{"formula": "Mg₂Ti₃Rh₂AuIn₃", "sg": "I-4m2", "xc": "r2SCAN", "unit-cell volume (22 atoms) [Å³]": 391.6}
{"formula": "Ir₂PtCuAl₂", "sg": "C2", "xc": "SOGGA11", "unit cell volume (12 atoms) [Å³]": 169.6}
{"formula": "Bi₂ZnF₁₁", "sg": "Ibam", "xc": "r2SCAN", "cell volume V [Å³]": 828.8, "number of formula units Z": 4}
{"formula": "rhombohedral LaAlO₃", "sg": "R-3c", "xc": "vdW-DF3-opt2", "unit-cell volume (hexagonal axes, 30 atoms) [Å³]": 327.6}
{"formula": "rutile ZnF2", "sg": "P42/mnm", "xc": "BLYP", "cell volume (6 atoms) [Å³]": 74.94}
{"formula": "ordered Zr₀.₅Ti₀.₅O₂", "sg": "P2/c", "xc": "rigid-ion Morse (force field)", "cell volume [Å³]": 154.1, "number of atoms in the cell": 12, "volume per atom [Å³]": 12.84}
{"formula": "H₂CdO₂", "sg": "P-3m1", "xc": "LDA", "unit-cell volume (5 atoms) [Å³]": 45.11}
{"formula": "Lu₂FeAl₃", "sg": "R-3m", "xc": "r²SCAN+rVV10", "conventional cell volume (hexagonal axes) [Å³]": 327.1, "number of atoms in the cell": 18}